First-principles data

With r2SCAN+rVV10, we obtain for RhBi3 (Pnma, No. 62) an elastic shear modulus of 17.8 GPa, a modulus of elasticity in tension of 47.6 GPa, a Poisson's ratio (μ) of 0.34, a theoretical density of 11.2 g/cc, a bulk modulus of elasticity of 48.5 GPa and an A^U of 0.43. Experimentally, it has a density of 11.34 g/cm³ (powder, 293 K, annealed at 250 C, immersion in CCl4).
With r2SCAN+rVV10, we obtain for Sr2InSnN (P21/m, No. 11) a tin 5p occupation number per atom of 3.6, an occupied Sn 5p band centre relative to EF of -2.03 eV, a nitrogen 2p occupation number per atom of 4.6 and an occupied N 2p band centre relative to EF of -2.60 eV.
Calculations on Sr3Fe2O5Br2 (I4/mmm, No. 139) with r2SCAN+U+rVV10 yield an elastic shear modulus of 38.3 GPa, a modulus of elasticity in tension of 94.0 GPa, a Poisson's ratio (μ) of 0.23, a theoretical density of 5.14 g/cc, a bulk modulus of elasticity of 41.6 GPa and an A^U of 2.5.
Calculations on Pr4N2Te3 (Pnma, No. 62) with r2SCAN+rVV10 (remark: 4f levels left out) yield a hull distance of 0.0 meV/atom, a theoretical density of 6.45 g/cc and a heat of formation with spin-orbit effects included of -1.748 eV atom⁻¹.
Calculations on S on Zn's site in ZnGa2S4 (P-42m) with HSE06 hybrid DFT yield a (0/1+) donor level above the valence band of 0.75 eV, a (0/1+) donor level below the conduction band of 2.42 eV, a (2-/0) transition level above the valence band of 2.29 eV and a (2-/0) transition level below the conduction band of 0.88 eV.
Calculations on TaOI2Br (C2/m, No. 12) with HSE06 hybrid DFT yield a theoretical band-gap energy of 1.97 eV.
Calculations on InTaF6 (R-3) with r2SCAN meta-GGA yield an enthalpy of formation of -3.10 eV atom⁻¹.
With r2SCAN meta-GGA, we obtain for CaScNi2As2 (P63/mmc, No. 194) an interband part of Im ε(ω) at a photon energy of 0.5 eV of 11, an interband part of Im ε(ω) at a photon energy of 0.75 eV of 6.3, an interband part of Im ε(ω) at a photon energy of 1 eV of 8.8, an interband part of Im ε(ω) at a photon energy of 1.25 eV of 9.0, an interband part of Im ε(ω) at a photon energy of 1.5 eV of 10 and an interband part of Im ε(ω) at a photon energy of 2 eV of 13.
Calculations on Fe5Ir3 (Cmmm) with r2SCAN meta-GGA yield a maximum local moment m_max of 3.28 Bohr magnetons, a saturation magnetisation μ_0M_s of 2.04 T, a magnitude of the spin polarisation of the Fermi-level density of states of 37 % and an energy advantage of parallel spin alignment over the best alternative arrangement of 115 meV per magnetic atom.
Calculations on AgGaP2S6 (C2, No. 5) with r2SCAN+rVV10 yield an energy of exfoliation of 16.8 meV/Å².
With r2SCAN meta-GGA, we obtain for ZnCr2Se2S2 (F-43m, No. 216) (at 300 K) a wavenumber below which vibrational modes carry 50% of the heat current of 44 cm-1 and a wavenumber below which vibrational modes carry 90% of the heat current of 91 cm-1.
Calculations on BaCaMg2Rh (P4/mmm, No. 123) with r2SCAN meta-GGA yield a Vzz at the Ba nucleus of -2.10 ×10²¹ V/m², a magnitude of e²qQ/h at the Ba site of 12.0 MHz, a highest-frequency Ba NQR line of 5.99 MHz, a Vzz at the Ca nucleus of -4.75 ×10²¹ V/m² and a calcium electric field gradient (EFG) asymmetry parameter of 0.00.
With r2SCAN meta-GGA, we obtain for CaIrGe2 (Immm, No. 71) a mean atoms-in-molecules (AIM) charge on Ca of 1.40 e, a mean atoms-in-molecules (AIM) charge on Ir of -1.26 e and a mean atoms-in-molecules (AIM) charge on Ge of -0.07 e.
With HSE06 hybrid DFT, we obtain for Fe on Si's site in amorphous Si2N2O (mean over sites) (remark: this method missed its lab check in oxides; a learned potential made the glass; only 2 of 6 sites gave a value) a vertical charge transition level above the VBM, charge +1 to 0 of 0.80 eV and a +1 → 0 charge transition level below the conduction band bottom, atoms fixed in the relaxed structure of charge state +1 of 4.09 eV.
Calculations on Co2NiCuAl4 (Pmm2) with GGA-PBEsol yield a length of lattice vector a of 2.833 angstrom, a lattice parameter b of 4.063 angstrom, a lattice constant c of 8.165 angstrom, a theoretical density of 6.150 g/cc and a mean nearest-neighbour (NN) spacing of 2.455 angstrom.
Calculations on SrMg2P2O8 (P-3, No. 147) with r2SCAN+rVV10 yield a mean atomic volume of 14.2 Å³ per atom.